Calculated properties

When Cr₄S₃Se₃ (space group R3) is calculated with r²SCAN, the unit-cell volume (hexagonal axes) is 557.5 Å³ and the number of formula units Z is 3. We ran optB88-vdW on rock salt PbS and found that its unit-cell volume (Z = 4) is 219.8 Å³. When Na₃Cd₃RuO₈ (space group R3̄m) is calculated with r²SCAN, the unit-cell volume (hexagonal axes, 45 atoms) is 604.8 Å³. We ran PBEsol on ZrMoGeC (space group P6̄m2) and found that its unit-cell volume is 115.1 Å³, its number of atoms in the cell is 8 and its volume per atom is 14.39 Å³.